Calculated properties

NbMoC2 in P-6m2 by MACE-MPA-0 (machine-learned potential) => unit cell volume 43.92 Å³, number of atoms in the cell 4
HTaO₃ in No. 167 by DFT (PBEsol) => unit-cell volume (hexagonal axes) 266.5 Å³, number of formula units Z 6